Q: What does r²SCAN shifted to the HSE06 gap give for Ba3AgSi2O8 [C2/m, no. 12]?
A: The calculated onset above band gap is 0.11 eV, the onset of direct absorption at 10 per μm is 1.74 eV and the efficiency of an ideal solar cell 0.5 μm thick by direct absorption is 27.7 %.

Q: What does r²SCAN+U give for silver uranium bromide (Ag2UBr6) [R-3, no. 148]?
A: The nearest neighbours (U–Br) is 2.80 Å and the nearest neighbours (Ag–Br) is 2.81 Å.

Task: estimate the GGA-PBEsol result for TiZr4 intermetallic [I4/m, no. 87].
Answer: volume 21 Å³/atom

Q: What does r²SCAN+rVV10 give for AgSn2Se3S [R-3m, no. 166]?
A: The electrons per atom (filled shells, Ag 4d) is 9.8, the band centre from the Fermi level (filled shells, Ag 4d) is -4.41 eV, the electrons per atom (filled shells, Sn 5s) is 1.4, the band centre from the Fermi level (filled shells, Sn 5s) is -7.81 eV, the electrons per atom (filled shells, Sn 5p) is 1.9 and the electrons per atom (filled shells, Se 4p) is 4.5.

Task: estimate the r²SCAN result for titanium chromium boride (TiCr2B2) [I4/mmm, no. 139].
Answer: interband ε2 (3 eV) 22 and interband ε2 (5 eV) 11

Q: What does r²SCAN with HSE06 band edges give for Cl_O in SrSeO3 (strontium selenite) [P21/m, no. 11] (site 2e at 0.83 0.25 0.89, in the growth that favours it most)?
A: The formation energy with Fermi level at valence band top (charge +1) is -0.55 eV, the formation energy with Fermi level at valence band top (charge 0) is 2.41 eV and the formation energy with Fermi level at valence band top (charge -1) is 5.54 eV.

Q: What does PBEsol+D3(BJ) give for Cu2In intermetallic [Cmcm, no. 63] (+0.5% biaxial strain in the (001) plane)?
A: The volume is 14 Å³/atom.

Q: What does r²SCAN give for Na3Bi2SbS6 [C2/m, no. 12]?
A: The nearest neighbours (Sb–S) is 2.78 Å, the nearest neighbours (Bi–S) is 2.81 Å and the nearest neighbours (Na–S) is 2.90 Å.

Q: What does r²SCAN+U+rVV10 give for potassium calcium nickel chloride (KCaNiCl6) [C2, no. 5]?
A: The quadrupole coupling size (Ca) is 1.94 MHz, the highest NQR line (Ca) is 0.385 MHz, the field gradient Vzz (Ni) is -3.21 ×10²¹ V/m², the field gradient's asymmetry (Ni) is 0.01, the quadrupole coupling size (Ni) is 12.6 MHz and the highest NQR line (Ni) is 6.28 MHz.

Task: estimate the r²SCAN with HSE06 band edges result for Cu_i in orthorhombic Cu3AsS4 (in the growth that favours it most).
Answer: formation energy with Fermi level at valence band top (charge +1) 1.13 eV, formation energy with Fermi level at valence band top (charge 0) 1.80 eV and formation energy with Fermi level at valence band top (charge -1) 2.57 eV

Q: What does HSE06+SOC give for positive charge carriers (holes) in PbZrO3 (PZO) [Amm2, no. 38]?
A: The highest power factor over relaxation time (300 K) is 8.9 ×10¹⁰ W/(m K² s), the highest power factor over relaxation time (600 K) is 28 ×10¹⁰ W/(m K² s) and the highest power factor over relaxation time (900 K) is 52 ×10¹⁰ W/(m K² s).

Task: estimate the HSE result for manganese tin fluoride (MnSn2F6) [C2/c, no. 15].
Answer: sizes of the largest moments within atomic spheres (Mn) 4.19 μB